Within DFT-PBEsol, wurtz-kesterite Li₂ZnGeSe₄ is found to have a mean distance from Li to its 4 nearest neighbours of 2.531 Å.